DFT results

Lu4Se3O4 (Amm2) by DFT-PBEsol (remark: doubtful: the k-mesh, or the interpolation on it, may be too coarse) → calculated E<sub>gap</sub> 0.8 eV
CsK3AuCl3 (Pm-3m), +3% biaxial strain in the (111) plane by HSE06+BSE → binding energy of the first direct exciton 2.035 eV, lowest optically allowed excitonic transition energy 3.712 eV
tetragonal ordered In<sub>0.25</sub>Al<sub>0.75</sub>As (P-4m2), Ge on the As site (Ge<sub>As</sub>) (site 1 of 5), 3.12% Ge doping by HISS (remark: doubtful) → net μ<sub>spin</sub> per cell 1 μB
orthorhombic Ge<sub>2</sub>Si (Cmc2<sub>1</sub>) by DFT-HSE06 → E<sub>f</sub> 0.0 eV atom⁻¹
TiTaIrPtGe2 (Pmm2) by DFT-r2SCAN → Debye average elastic wave velocity (v<sub>m</sub>) 2.80 km/s, maximum speed of sound in any direction 5.17 km/s, minimum acoustic velocity v<sub>min</sub> over all propagation directions 2.09 km/s, polycrystalline acoustic impedance 58.6 MRayl, Cahill minimum thermal conductivity κ<sub>min</sub> at 300 K 0.75 W/(m·K)
Ni6Rh5Cu (Cmmm) by DFT-r2SCAN → g(E<sub>F</sub>) 0.79 per eV per atom
hexagonal ZrTi<sub>2</sub>Nb<sub>2</sub>N<sub>5</sub> (P-6m2) by DFT-r2SCAN → mass density 7.00 g/cm^3, decomposition energy (negative if stable) 37 meV/atom, atomisation energy per atom 6.85 eV atom⁻¹, DOS(E<sub>F</sub>) 0.36 per eV per atom
rhombohedral TbThSe<sub>2</sub> (R-3m) by anisotropic Eliashberg theory in r²SCAN → superconducting transition temperature from anisotropic Eliashberg theory with the r2SCAN functional 3.5 K
tetragonal ordered Hf<sub>0.5</sub>Ti<sub>0.5</sub>O<sub>2</sub> (I4<sub>1</sub>/a), interstitial O (O<sub>i</sub>), Δμ at the growth limit of lowest defect ΔH<sub>f</sub> by r²SCAN with HSE06 band edges → formation energy at the VBM for charge state +2 1.05 eV, formation energy at the VBM for charge state +1 1.85 eV, formation energy at the VBM for charge state 0 2.64 eV, formation energy at the VBM for charge state -1 5.21 eV, formation energy at the VBM for charge state -2 7.28 eV
tetragonal Hf<sub>5</sub>Te<sub>4</sub> (I4/m), (110) surface plane, 7.5 Å thick layer by rev-vdW-DF2 → average DOS within approximately ±0.2 eV of the Fermi level 0.400 states/eV per atom
tetragonal Zr<sub>5</sub>Ru<sub>4</sub>Ag (P4/mmm) by DFT-r2SCAN → K<sub>0</sub> 168 GPa
monoclinic YMnO<sub>3</sub> (P2<sub>1</sub>/c) by r²SCAN+U → ΔE<sub>hull</sub> 88 meV/atom, mass density 5.03 g/cm^3; vs measured: YMnO3 (hexagonal, P63cm): density = 5.14 g/cm³ (single crystal)
tetragonal La<sub>4</sub>Bi<sub>2</sub>Sb (I-42d) by r²SCAN+rVV10 → K<sub>0</sub> 50 GPa
CuLa2SiN (P2_1/m) by DFT-r2SCAN → g(E<sub>F</sub>) 0.37 per eV per atom
I4/m Nb5Se4(110) on P-3m1 SrMg2Sb2(10-11) by r²SCAN+rVV10 → closest atomic contact across the interface 2.78 Å, interface dipole potential step ΔV 0.26 eV
trigonal VMo<sub>2</sub>CoP<sub>4</sub> (P-3m1) by DFT-r2SCAN → normalized volume derivative of the magnetic moment, (V/M)(dM/dV) 9.64, bulk modulus −V(∂P/∂V) 180 GPa
W (Im-3m) by PET-OMat-S (machine-learned potential) → total-energy difference E − E_Pm-3n -114.0 meV/atom
orthorhombic FeNbTe<sub>4</sub> (Pmn2<sub>1</sub>) by r²SCAN+rVV10 → Fe 3d partial density of states at the Fermi level per eV per Fe atom 0.38, Nb 4d partial density of states at the Fermi level per eV per Nb atom 0.41, Te 5s partial density of states at the Fermi level per eV per Te atom 0.009, Te 5p partial density of states at the Fermi level per eV per Te atom 0.24
rhombohedral Sr<sub>2</sub>Pd<sub>3</sub>Ge (R-3m) by DFT-r2SCAN → G-modulus 24.7 GPa, Young modulus 67.6 GPa, negative ratio of transverse to axial strain 0.37, mass density 7.71 g/cm^3, bulk modulus −V(∂P/∂V) 83.8 GPa, universal anisotropy index A^U 1.9
rhombohedral PbHgTc<sub>2</sub>O<sub>8</sub> (R-3m) by r²SCAN shifted to the HSE06 gap → calculated absorption onset energy minus bandgap 0.01 eV, direct absorption onset at α = 10 μm⁻¹ 2.08 eV, α<sub>dir</sub>(589 nm) 13 per μm, theoretical maximum power conversion efficiency of a 0.5 μm thick solar cell from direct absorption 28.7 %
rhombohedral CuFeO<sub>3</sub> (R-3) by r²SCAN+U with the gap of HSE06, with independent particles → imaginary refractive index k of the film at 365 nm 1.54, film n at 365 nm 2.32
triclinic C<sub>12</sub>H<sub>18</sub> (P-1) by DFT-HSE06 → calculated E<sub>gap</sub> 4.9 eV
C12H15NO2 (P21) by DFT-HSE06 → calculated E<sub>gap</sub> 5.3 eV
P-6m2 TaN(10-10) on R-3 Ba2BiSbO6(11-20) by r²SCAN+rVV10 (remark: this method failed a lab check: work of separation) → work of separation (WoS) 1.10 J m-2
m-HfO<sub>2</sub>, F–Ti complex (F<sub>i</sub>–Ti<sub>Hf</sub>) by PBE0 (remark: Ti_Hf–F_i can rearrange into a lower defect) → (-1/-2) level relative to the valence band maximum 4.32 eV, (-2/-3) level relative to the valence band maximum 5.83 eV
Mo3Pt2Cu3 (P-4m2) by PET-OMat-S (machine-learned potential) → G<sub>Hill</sub> 67.78 GPa, E<sub>Hill</sub> 183.2 GPa, stiffness matrix element C11 246.4 GPa, stiffness matrix element C12 177.7 GPa, stiffness matrix element C13 184.8 GPa, stiffness matrix element C33 264.6 GPa
monoclinic MnAsO<sub>4</sub> (P2<sub>1</sub>/c), calculated at 600 K by r²SCAN+U → κ<sub>L</sub> along a 2.1 W/(m·K), lattice thermal conductivity along the b axis 2.1 W/(m·K), c-axis phonon thermal conductivity k<sub>ph</sub> 2.3 W/(m·K)
Al3Ga2Sb2As3 (Cm), +0.5% biaxial strain in the (001) plane by DFT-r2SCAN (remark: without LO-TO splitting) → highest optical phonon frequency at Γ 352 1/cm
AgAlGeS4 (Pc), (010) surface by the study of adsorption in HSE06+D4 (starting from r²SCAN's structures) → adsorption energy E<sub>ads</sub> of CO calculated using HSE06 with the D4 dispersion correction -0.65 eV
orthorhombic HfTaAs (Pnma) by DFT-r2SCAN → CIE L* 78, CIE a* -1, CIELAB b* 3, colour coordinate C* (CIELAB) 3
TlNbB2O6 (Pna21) by DFT-r2SCAN → ΔE<sub>hull</sub> 0.0 meV/atom, atomisation energy per atom 6.27 eV atom⁻¹, mass density 5.03 g/cm^3, formation energy E<sub>f</sub> calculated with spin–orbit coupling (SOC) -2.460 eV atom⁻¹
tetragonal ZnBeGe<sub>2</sub>N<sub>4</sub> (I-4), electrons by r²SCAN + spin-orbit coupling → thermopower S with 1e+18 carriers/cm³ at 600 K -413 μV K⁻¹, thermopower S with 1e+19 carriers/cm³ at 600 K -222 μV K⁻¹, thermopower S with 1e+20 carriers/cm³ at 600 K -76 μV K⁻¹